With r2SCAN+rVV10, we obtain for C<sub>6</sub>H<sub>9</sub>N<sub>5</sub>O<sub>4</sub> (P-1) a rigidity modulus of 8.6 GPa, a Young's modulus of 22.5 GPa, a Poisson's ratio of 0.31, a ρ of 1.68 g/cm3, a modulus of hydrostatic compression of 15.8 GPa and a Ranganathan–Ostoja-Starzewski anisotropy index of 6.8.
Calculations on S<sub>O</sub> (4-fold site) in KNaGdTaO<sub>5</sub> (P4/nmm) (sublattice concentration 1/20) with EV93 yield a calculated maximum bandgap in the neighbourhood of the Fermi energy of 2.936 eV and a calculated energy gap between occupied and unoccupied states of 2.936 eV.
With r2SCAN+U, we obtain for GeV<sub>2</sub>O<sub>4</sub>F<sub>2</sub> (Pnma) a 1D u<sub>rms</sub>(Ge) at 0 K of 0.034 Å, a 1D u<sub>rms</sub>(V) at 0 K of 0.038 Å, a 1D u<sub>rms</sub>(O) at 0 K of 0.053 Å and a 1D u<sub>rms</sub>(F) at 0 K of 0.062 Å.
Calculations on LiSr<sub>3</sub>TaO<sub>6</sub> (R-3c) with r²SCAN yield an electron mass m* in the basal (ab) plane of 1.5 m₀ and an electron effective mass along [001] of 0.77 m₀.
With r²SCAN, we obtain for La<sub>3</sub>Ag<sub>8</sub>Al<sub>3</sub> (C2/m) a CIELAB lightness of 82, a colour parameter a* of -1, a CIELAB yellow-blue coordinate b* of 5 and a chroma in the CIE L*a*b* colour space of 5.
Calculations on KNaAs<sub>2</sub>O<sub>6</sub> (C2/c) with r²SCAN yield a formation energy from the elements of -1.62 eV atom⁻¹.
With r2SCAN+U, we obtain for LaYNpO<sub>6</sub> (P-31c) an electric field gradient (EFG) V<sub>zz</sub> at lanthanum nuclei of 4.46 ×10²¹ V/m², a η<sub>Q</sub>(La) of 0.00, an unsigned quadrupole coupling constant (QCC) of La of 22.2 MHz, a position of the highest-frequency peak in the lanthanum NQR spectrum of 4.76 MHz, an electric field gradient (EFG) V<sub>zz</sub> at yttrium nuclei of 8.46 ×10²¹ V/m² and a η<sub>Q</sub>(Y) of 0.00.
With r²SCAN, we obtain for Y<sub>2</sub>PdPt<sub>3</sub>Ga<sub>4</sub> (P-4m2) a volume per atom of 18.3 Å³ per atom.
Calculations on C<sub>13</sub>H<sub>14</sub>O<sub>3</sub>S (P-1) with HSE06 yield a calculated direct band gap of 4.45 eV and a calculated band gap with SOC of 4.41 eV.
Calculations on Fe<sub>2</sub>(CO<sub>3</sub>)<sub>3</sub> (R3) with HSE06 yield a calculated energy gap of 3.47 eV.
With r²SCAN, we obtain for Sc2Mn12GaGe11 (P-6m2) a (ρλ)_max (worst transport axis) of 63.6 ×10⁻¹⁶ Ω m² and a transport spin polarization of -12 %.
Calculations on a wurtzstannite Cu<sub>2</sub>HgGeS<sub>4</sub>(120) slab (Ge-terminated, with CuS beneath) with r²SCAN yield a direction-averaged surface stress (tensile positive) of -0.1 N/m.
Calculations on SiO2 (P-62c) (element: O, temperature: 1200, vacancies: 2) with PET-MAD corrected by r2SCAN, by classical dynamics (remark: an upper limit) yield a log₁₀ D*(O) (value or upper bound, 1200 K, 2% O vacancies, MD with a DFT-corrected MLIP) of -7.65 cm²/s and a logarithm of the oxygen ion conductivity (or its upper limit) at 1200 K with 2% vacancies on the oxygen sublattice of -2.33 log₁₀ of S/cm.
With SevenNet-l3i5 (machine-learned potential), we obtain for K4Na2AsSb (P-6m2) an incompressibility of 15 GPa.
With r²SCAN, we obtain for La<sub>2</sub>RuIn<sub>8</sub> (P4/mmm) an unsigned quadrupole coupling constant (QCC) of Ru of 15.9 MHz and a position of the highest-frequency peak in the ruthenium NQR spectrum of 4.77 MHz.
Calculations on AgScSe<sub>2</sub> (R3m) with r²SCAN yield an electron effective mass m* of 0.72 m₀.
In experiments on GeO2 (amorphous), the refractive index is 1.607 (at 589 nm). Calculations on β-quartz GeO2 (P6222) with G0W0+BSE yield a binding energy of the lowest zero-momentum exciton of 0.937 eV and a BSE refractive index at 589 nm of 1.613.
With r²SCAN, we obtain for ReTeS (F-43m) (remark: may be too low, without LO-TO splitting) an ω<sub>max</sub> of 455 cm-1.
Calculations on LaH<sub>2</sub>At (Pmmn) with r²SCAN yield a ΔE<sub>hull</sub> of 24 meV per atom, a ρ of 7.30 g/cm3 and a DFT+SOC formation energy of -0.927 eV atom⁻¹.
With DD-RSH-CAM, we obtain for Al<sub>Sn</sub> in Janus SnSeS an ε(+/0) − E<sub>v</sub> of 0.64 eV, an E<sub>c</sub> − ε(+/0) of 1.23 eV, an ε(0/−) − E<sub>v</sub> of 0.71 eV and an E<sub>c</sub> − ε(0/−) of 1.16 eV.
Calculations on TlAgO2 (I4/mmm) with r²SCAN yield a formation energy from the elements of -0.38 eV atom⁻¹.
Calculations on HfFeIrSn (F-43m) with r²SCAN yield a formation energy from the elements of -0.46 eV atom⁻¹.
With r²SCAN, we obtain for RbPd<sub>2</sub>S<sub>3</sub> (R-3m) a calculated direct band gap of 1.22 eV.
Calculations on Fe<sub>3</sub>CoNi<sub>2</sub> (Cmmm) with r²SCAN yield an average Bader volume of Fe of 10.8 Å^3, an average Bader volume of Co of 11.6 Å^3 and an average Bader volume of Ni of 12.1 Å^3.